Computed values

[r²SCAN with HSE06 band edges] orthorhombic Mg₂GeSe₄ in Pnma, #62, germanium-on-selenium antisite defect (GeSe), site 8d at 0.17 0.52 0.25: transition level above valence band (+3/+2) = 0.18 eV, transition level below conduction band (+3/+2) = 2.24 eV, transition level above valence band (+2/0) = 1.18 eV, transition level below conduction band (+2/0) = 1.25 eV, transition level above valence band (0/-1) = 1.95 eV, transition level below conduction band (0/-1) = 0.48 eV